[r2SCAN meta-GGA] PtSbP (P2_1/c, No. 14): DOS at the Fermi level = 0.080 per eV per atom
[r2SCAN meta-GGA] Zr4NiSn (P4/mcc, No. 124): DOS at the Fermi level = 0.89 per eV per atom
[r2SCAN meta-GGA] CmO2 (Fm-3m, No. 225): DOS at the Fermi level = 0.64 per eV per atom
[r2SCAN meta-GGA] Bi2ZnRhO6 (R3): DOS at the Fermi level = 0.23 per eV per atom
[r2SCAN meta-GGA] Ca2ZrPd9 (P4/mmm, No. 123): DOS at the Fermi level = 0.51 per eV per atom
[r2SCAN+rVV10] PtRhSe4 (C2/m, No. 12): DOS at the Fermi level = 0.24 per eV per atom
[r2SCAN meta-GGA] Ca2YAl (P4mm, No. 99): DOS at the Fermi level = 0.65 per eV per atom
[r2SCAN meta-GGA] Sc4NiIr2 (R-3m, No. 166): DOS at the Fermi level = 0.51 per eV per atom
[r2SCAN meta-GGA] Ta2Ir2In (P4/mbm, No. 127): DOS at the Fermi level = 0.49 per eV per atom
[r2SCAN meta-GGA] Ba3Mg8Zn3 (Immm): DOS at the Fermi level = 0.59 per eV per atom
[r2SCAN meta-GGA] Co3PtN (Pm-3m, No. 221): DOS at the Fermi level = 0.86 per eV per atom
[r2SCAN meta-GGA] κ-Zr9Mo4Ni: DOS at the Fermi level = 0.91 per eV per atom
[r2SCAN meta-GGA] CuAgAu4Zn2 (R-3m): DOS at the Fermi level = 0.25 per eV per atom
[r2SCAN meta-GGA] Sr2Zn2Al (Immm, No. 71): DOS at the Fermi level = 0.59 per eV per atom
[r2SCAN meta-GGA] Mg2Ni5Si4 (Fmmm, No. 69): DOS at the Fermi level = 0.39 per eV per atom
[r2SCAN+rVV10] NaCl-type TmSb: DOS at the Fermi level = 0.11 per eV per atom
[r2SCAN meta-GGA] Ce2ReC2 (Pnma): DOS at the Fermi level = 0.93 per eV per atom
[r2SCAN meta-GGA] AgAu6Zn5 (Cmmm, No. 65): DOS at the Fermi level = 0.23 per eV per atom
[r2SCAN meta-GGA] Sr3Pd3Au (C2/m, No. 12): DOS at the Fermi level = 0.31 per eV per atom
[r2SCAN meta-GGA] Y5Sn2Ge2 (Cmce, No. 64): DOS at the Fermi level = 0.36 per eV per atom
[r2SCAN meta-GGA] NaYbS2 (R-3m, No. 166): DOS at the Fermi level = 0.47 per eV per atom
[r2SCAN meta-GGA] HfNbNi6 (P-6m2, No. 187): DOS at the Fermi level = 0.52 per eV per atom
[r2SCAN meta-GGA] La2Ag4GaAl3 (P-4m2, No. 115): DOS at the Fermi level = 0.62 per eV per atom
[r2SCAN meta-GGA] TaMnB4 (P6/mmm, No. 191): DOS at the Fermi level = 0.28 per eV per atom